Computed values

## Pr5GeSi2 (I4/mcm)
DFT (r2SCAN) results
Drude plasma frequency: 1.97 eV
root mean square (RMS) electron velocity on the Fermi surface: 2.63 ×10⁵ m/s
interconnect figure of merit ρλ: 35.5 ×10⁻¹⁶ Ω m²
minimum unscreened plasma frequency: 1.69 eV
maximum Drude plasma frequency: 2.10 eV
ρ × λ (best axis): 31.3 ×10⁻¹⁶ Ω m²

## GaAs/Ge(001) heterojunction with Zn replacing an interfacial Ge atom, 1.55×10¹⁴ per cm²
DFT (r2SCAN) results
E(Ge site, interior of Ge) − E(main interface site): 0.57 eV
ΔE (substituting for Ge in Ge atomic layer 7, with respect to the main interfacial site): 0.59 eV
ΔE (substituting for Ge in Ge atomic layer 3, relative to the main interface site): 0.75 eV
substitutional impurity energy in the second atomic plane of germanium, referenced to the principal interface site: 0.62 eV
relative energy when substituting for Ge in the first Ge atomic layer (main interface site = 0): 0.00 eV